crystal, space group, system, functional, remark, result
Sc7BCl12, R3, -, r²SCAN, -, rate of change of the band gap with pressure -8.7 meV/GPa; calculated volumetric deformation potential of the energy gap 0.29 eV; calculated derivative of the smallest direct gap with respect to ln V -0.17 eV; logarithmic derivative of the magnetic moment with respect to volume 2.04; bulk modulus B 32.9 GPa
La0.5Bi0.5ScO3/AgNb0.75Sb0.25O3 on AgNb0.75Sb0.25O3(001), -, -, a dielectric-dependent hybrid + SOC, this method failed a lab check: barrier for electrons, conduction band discontinuity ΔE_c (positive if higher in AgNb₀.₇₅Sb₀.₂₅O₃) -1.641 eV
La₂GaN₃ (lanthanum gallium nitride), C2/c, at T = 300 K, r²SCAN, -, median phonon mean free path for heat conduction 30 nm; median phonon group velocity (heat-carrying modes) 2.8 km s⁻¹; median relaxation time τ of the heat carriers 8.0 ps
Mg₄Pt₂InGe (magnesium platinum indium germanide), P6̄m2, -, r²SCAN, -, absolute value of eQV_zz/h at the germanium nucleus 50.6 MHz; highest nuclear quadrupole resonance frequency of germanium 8.44 MHz
Lu₄Hf₃O₁₂ (lutetium hafnium oxide), P1̄, CB electrons, r2SCAN + SOC, -, Seebeck coefficient S at room temperature and doping concentration 1e+18 cm⁻³ -610 μV/K; Seebeck coefficient S at room temperature and doping concentration 1e+19 cm⁻³ -412 μV/K; Seebeck coefficient S at room temperature and doping concentration 1e+20 cm⁻³ -221 μV/K; Seebeck coefficient S at room temperature and doping concentration 1e+21 cm⁻³ -70 μV/K
Ba-Ag-Al compound Ba₂Ag₂Al, C2/c, -, r²SCAN, -, average Bader volume of Ba 30.6 Å³; average Bader volume of Ag 31.1 Å³; average Bader volume of Al 28.6 Å³
Ba2OTe, Cmcm, -, r2SCAN+rVV10, -, hull distance 92 meV per atom; cohesive energy per atom 4.88 eV per atom; volumetric mass density 5.24 g/cc; formation energy per atom including spin-orbit coupling -2.425 eV per atom
(201̄) F₂O₄Pb₂S surface, C2/c, "O₂F-terminated, with Pb beneath", r²SCAN, -, Δz of surface F (positive away from the slab center) -0.28 Å